Computed values

Ag2ZrTeO6 in R-3, #148 was studied in r²SCAN, where its elastic modulus c15 equals -2.7 GPa.
Within r²SCAN, CsSi(P2O7)F in P21, #4 is found to have an elastic modulus c46 of 0.0 GPa.
Sr2GaGeAs in P21/m, #11 was studied in r²SCAN+rVV10, where its elastic modulus c11 equals 59.3 GPa, its elastic modulus c12 equals 19.0 GPa, its elastic modulus c13 equals 25.4 GPa, its elastic modulus c22 equals 100 GPa, its elastic modulus c23 equals 18.9 GPa and its elastic modulus c33 equals 59.7 GPa.
Within r²SCAN, TiNb2 in C2/m, #12 (remark: elastically unstable) is found to have an elastic modulus c11 of 187 GPa, an elastic modulus c12 of 123 GPa, an elastic modulus c13 of 139 GPa, an elastic modulus c22 of 205 GPa, an elastic modulus c23 of 119 GPa and an elastic modulus c33 of 185 GPa.
CrZrSbO6 in P42nm was studied in r²SCAN+U, where its elastic modulus c11 equals 272 GPa, its elastic modulus c12 equals 183 GPa, its elastic modulus c13 equals 149 GPa, its elastic modulus c33 equals 438 GPa, its elastic modulus c44 equals 104 GPa and its elastic modulus c66 equals 212 GPa.
Within r²SCAN+rVV10, Ba2N2S in C2/c, #15 is found to have an elastic modulus c44 of 21.7 GPa, an elastic modulus c55 of 31.2 GPa, an elastic modulus c66 of 49.1 GPa, an elastic modulus c15 of -4.2 GPa, an elastic modulus c25 of -11.1 GPa and an elastic modulus c35 of 15.2 GPa.
Mg2Cr3O8 in P-1, #2 was studied in r²SCAN+U, where its elastic modulus c24 equals 30.9 GPa, its elastic modulus c25 equals -8.9 GPa, its elastic modulus c26 equals -13.9 GPa, its elastic modulus c34 equals -29.7 GPa, its elastic modulus c35 equals 11.7 GPa and its elastic modulus c36 equals 10.8 GPa.
Within r²SCAN, Pt7Ga2Sn in I4/mmm, #139 is found to have an elastic modulus c11 of 267 GPa, an elastic modulus c12 of 171 GPa, an elastic modulus c13 of 170 GPa, an elastic modulus c33 of 259 GPa, an elastic modulus c44 of 60.7 GPa and an elastic modulus c66 of 83.6 GPa.
Within r²SCAN, Ti3InN in Cmcm is found to have an elastic modulus c44 of 85.1 GPa, an elastic modulus c55 of 95.7 GPa and an elastic modulus c66 of 88.5 GPa.
Within r²SCAN, Ba2CaO3 in P-3m1 is found to have an elastic modulus c11 of 130 GPa, an elastic modulus c12 of 58.7 GPa, an elastic modulus c13 of 56.2 GPa, an elastic modulus c33 of 155 GPa, an elastic modulus c44 of 47.9 GPa and an elastic modulus c14 of 1.3 GPa.
SrCa2LaSe4 in P2/m was studied in r²SCAN+rVV10, where its elastic modulus c44 equals 48.0 GPa, its elastic modulus c55 equals 46.4 GPa, its elastic modulus c66 equals 36.9 GPa, its elastic modulus c15 equals -15.2 GPa, its elastic modulus c25 equals 16.6 GPa and its elastic modulus c35 equals 0.2 GPa.
Within r²SCAN, Cu4AuAl in C2/m, #12 is found to have an elastic modulus c46 of -0.9 GPa.
RbTlSe5 in Cm was studied in r²SCAN+rVV10, where its elastic modulus c46 equals -6.3 GPa.
Rb2Cd2(SO4)3 in P213, #198 was studied in r²SCAN, where its elastic modulus c11 equals 71.0 GPa, its elastic modulus c12 equals 20.5 GPa and its elastic modulus c44 equals 20.4 GPa.
Within r²SCAN, Y3Pd2Zn3 in P-62m, #189 is found to have an elastic modulus c11 of 100 GPa, an elastic modulus c12 of 64.4 GPa, an elastic modulus c13 of 63.6 GPa, an elastic modulus c33 of 110 GPa and an elastic modulus c44 of 31.7 GPa.
Sc5As4Se in Immm, #71 was studied in r²SCAN, where its elastic modulus c11 equals 171 GPa, its elastic modulus c12 equals 33.9 GPa, its elastic modulus c13 equals 68.2 GPa, its elastic modulus c22 equals 210 GPa, its elastic modulus c23 equals 33.6 GPa and its elastic modulus c33 equals 169 GPa.
LaRhAsO in P4/nmm was studied in r²SCAN, where its elastic modulus c11 equals 184 GPa, its elastic modulus c12 equals 58.8 GPa, its elastic modulus c13 equals 71.6 GPa, its elastic modulus c33 equals 117 GPa, its elastic modulus c44 equals 45.3 GPa and its elastic modulus c66 equals 41.1 GPa.
Within r²SCAN, Zr2Ti3Rh in R-3m is found to have an elastic modulus c11 of 206 GPa, an elastic modulus c12 of 79.5 GPa, an elastic modulus c13 of 99.4 GPa, an elastic modulus c33 of 220 GPa, an elastic modulus c44 of 41.9 GPa and an elastic modulus c14 of 10.7 GPa.
Within r²SCAN, TaCoRuAl in F-43m, #216 is found to have an elastic modulus c11 of 331 GPa, an elastic modulus c12 of 176 GPa and an elastic modulus c44 of 135 GPa.
Mg2Pd3Sb in P-3m1, #164 was studied in r²SCAN, where its elastic modulus c11 equals 181 GPa, its elastic modulus c12 equals 84.9 GPa, its elastic modulus c13 equals 74.8 GPa, its elastic modulus c33 equals 200 GPa, its elastic modulus c44 equals 30.9 GPa and its elastic modulus c14 equals -22.0 GPa.
Sc2S3 in R-3c was studied in r²SCAN, where its elastic modulus c11 equals 134 GPa, its elastic modulus c12 equals 66.4 GPa, its elastic modulus c13 equals 63.1 GPa, its elastic modulus c33 equals 136 GPa, its elastic modulus c44 equals 46.7 GPa and its elastic modulus c14 equals -5.0 GPa.
InNbO4 in Pnc2, #30 was studied in r²SCAN, where its elastic modulus c11 equals 283 GPa, its elastic modulus c12 equals 150 GPa, its elastic modulus c13 equals 96.3 GPa, its elastic modulus c22 equals 260 GPa, its elastic modulus c23 equals 136 GPa and its elastic modulus c33 equals 214 GPa.
Within r²SCAN, Mn2MoSe4 in P1, #1 is found to have an elastic modulus c44 of 13.0 GPa, an elastic modulus c55 of 12.6 GPa, an elastic modulus c66 of 14.2 GPa, an elastic modulus c14 of 1.0 GPa, an elastic modulus c15 of -0.4 GPa and an elastic modulus c16 of -2.4 GPa.
Within r²SCAN, Sc3AuZn2 in P4/mmm, #123 is found to have an elastic modulus c11 of 132 GPa, an elastic modulus c12 of 70.7 GPa, an elastic modulus c13 of 72.3 GPa, an elastic modulus c33 of 128 GPa, an elastic modulus c44 of 68.4 GPa and an elastic modulus c66 of 70.4 GPa.
La2CoGeO6 in P21/c, #14 was studied in r²SCAN+U, where its elastic modulus c44 equals 86.7 GPa, its elastic modulus c55 equals 85.0 GPa, its elastic modulus c66 equals 71.2 GPa, its elastic modulus c15 equals -2.1 GPa, its elastic modulus c25 equals 5.3 GPa and its elastic modulus c35 equals -6.9 GPa.
Within r²SCAN, WPd4Pt in P2/m, #10 is found to have an elastic modulus c44 of 61.8 GPa, an elastic modulus c55 of 69.5 GPa, an elastic modulus c66 of 87.7 GPa, an elastic modulus c15 of 28.2 GPa, an elastic modulus c25 of -26.8 GPa and an elastic modulus c35 of -0.1 GPa.
Within r²SCAN, VRhPd in I4mm is found to have an elastic modulus c11 of 350 GPa, an elastic modulus c12 of 85.7 GPa, an elastic modulus c13 of 155 GPa, an elastic modulus c33 of 309 GPa, an elastic modulus c44 of 102 GPa and an elastic modulus c66 of 40.7 GPa.
Within r²SCAN, Ti2TaNbC4 in P2/m, #10 is found to have an elastic modulus c46 of 17.9 GPa.
Within r²SCAN, La4CoSn2 in P21/m, #11 is found to have an elastic modulus c11 of 67.4 GPa, an elastic modulus c12 of 24.8 GPa, an elastic modulus c13 of 40.2 GPa, an elastic modulus c22 of 63.9 GPa, an elastic modulus c23 of 26.6 GPa and an elastic modulus c33 of 89.5 GPa.
Within r²SCAN, Y6Ru5Ga in Immm, #71 is found to have an elastic modulus c44 of 46.9 GPa, an elastic modulus c55 of 59.2 GPa and an elastic modulus c66 of 47.2 GPa.
La6AsP2S3 in C2/m, #12 was studied in r²SCAN+rVV10, where its elastic modulus c11 equals 179 GPa, its elastic modulus c12 equals 29.0 GPa, its elastic modulus c13 equals 32.7 GPa, its elastic modulus c22 equals 142 GPa, its elastic modulus c23 equals 75.0 GPa and its elastic modulus c33 equals 134 GPa.
Within r²SCAN, AgBF4 in Pnma, #62 is found to have an elastic modulus c11 of 59.2 GPa, an elastic modulus c12 of 37.9 GPa, an elastic modulus c13 of 34.7 GPa, an elastic modulus c22 of 54.9 GPa, an elastic modulus c23 of 30.8 GPa and an elastic modulus c33 of 61.5 GPa.